[AM05] MgZnS2 [#160]: cell volume (hexagonal axes) = 252.3 Å³, number of formula units Z = 3
[r2SCAN] Li3Cu2O4 [#12]: volume of the unit cell = 173.7 Å³, number of formula units Z = 2
[optPBE-vdW] TeO2 [C2]: unit cell volume = 193.6 Å³, number of formula units Z = 4
[PBEsol] Sn2Ge3S2Te3 [#8]: volume of the conventional unit cell = 502.3 Å³, number of formula units Z = 2